DFT results

Compound  Symmetry  Functional  Result
Cd2FeNpO6  P-1  r²SCAN+U  energy above hull 97 meV/atom; density 7.89 g/cm³
NiRhY4  C2/c, #15  r2SCAN  reflectance (450 nm) 46 %; reflectance (550 nm) 48 %; reflectance (633 nm) 49 %; reflectance (650 nm) 49 %
AcTe6Tl3U2  C2/m, #12  r²SCAN+rVV10  electrons per atom (filled shells, Tl 6s) 1.9; band centre from the valence band top (filled shells, Tl 6s) -5.42 eV; electrons per atom (filled shells, Tl 6p) 1.0; electrons per atom (filled shells, Ac 6d) 1.9; electrons per atom (filled shells, Ac 5f) 0.4; band centre from the valence band top (filled shells, Ac 5f) -3.55 eV
PbTiO3–YGa0.5In0.5O3 heterointerface, coherently strained to (001)-oriented SrTiO3  -  a dielectric-dependent hybrid + spin-orbit coupling  hole barrier from the first layer into the second 1.216 eV; calculated first layer's gap 2.410 eV; calculated second layer's gap 5.535 eV